Calculated properties

Q: What does DFT-r2SCAN give for Eu(SO4)(OH) (P2_1/c, monoclinic)?
A: The S 3p electron count per atom (filled states) is 1.2, the centroid of the occupied S 3p PDOS (E_VBM = 0) is -6.21 eV, the O 2p electron count per atom (filled states) is 4.8 and the centroid of the occupied O 2p PDOS (E_VBM = 0) is -2.71 eV.